formula	symmetry	method	remark	result
BiIn2S4	P4/nnc	r²SCAN+rVV10	-	frequency of the highest phonon mode 355 cm-1; mean vibrational frequency 179 cm-1; Debye temp. (from avg. phonon frequency) 343 K; largest phonon band gap 35 cm-1; phonon zero-point energy EZP 33.3 meV/atom; cv at 298 K 0.285 J/(g K)
S2 Ti1	P6_3mc	r²SCAN+rVV10	has imaginary modes; may be too low, without LO-TO splitting	frequency of the highest phonon mode 400 cm-1
N8 Sc3 Ti5	R-3m	r²SCAN	-	frequency of the highest phonon mode 647 cm-1; mean vibrational frequency 395 cm-1; Debye temp. (from avg. phonon frequency) 758 K; largest phonon band gap 0 cm-1; phonon zero-point energy EZP 73.5 meV/atom; cv at 298 K 0.603 J/(g K)
trigonal Cs3Sb2Cl9	P-3m1	r²SCAN+rVV10	-	frequency of the highest phonon mode 300 cm-1; mean vibrational frequency 109 cm-1; Debye temp. (from avg. phonon frequency) 210 K; largest phonon band gap 17 cm-1; phonon zero-point energy EZP 20.4 meV/atom; cv at 298 K 0.351 J/(g K)